orthorhombic vanadium(III) oxyfluoride (VOF) (space group Pca2_1, No. 29) by r2SCAN+U -> volume of the conventional unit cell 131.2 Å³, number of formula units Z 4
monoclinic Ra2TiO4 (space group P2_1/c, No. 14) by HSE06 -> unit-cell volume (28 atoms) 532.3 Å³
rhombohedral BaBiSbTe (space group R3m, No. 160) by r2SCAN+rVV10 -> unit cell volume (hexagonal axes, Z = 3) 448.0 Å³, volume per atom 37.33 Å³
monoclinic MnFe2TcO6 (space group Pc, No. 7) by r2SCAN+U -> conventional cell volume 212.6 Å³, number of formula units Z 2
rhombohedral Ga9Al3O17 (space group R3m, No. 160) by r2SCAN -> unit-cell volume (hexagonal axes, 87 atoms) 1007 Å³, volume per atom 11.58 Å³
wurtzite InAs (space group P63mc) by AM05 -> volume of the unit cell 115.5 Å³, number of atoms in the cell 4
cubic elemental potassium (K) (space group Fm-3m, No. 225) by vdW-DF2 -> unit cell volume (4 atoms) 254.1 Å³, volume per atom 63.53 Å³
TiPd4 (space group I4/m) by EAM (force field) -> unit cell volume 155.2 Å³, number of atoms in the cell 10
rhombohedral Zr3TiSn4O12 (space group R-3, No. 148) by r2SCAN -> unit cell volume (hexagonal axes) 2119 Å³, number of formula units Z 6
NaAgTl2S2Se2 (space group C2) by PET-OMAD-S (machine-learned potential) -> cell volume (16 atoms) 446.0 Å³
CsFe2O3(OH) (space group P21) by PBE -> cell volume (Z = 2) 290.1 Å³, volume per atom 18.13 Å³
hexagonal BaHOBr (space group P6_3mc, No. 186) by PBEsol+D3(BJ) -> unit cell volume (8 atoms) 176.6 Å³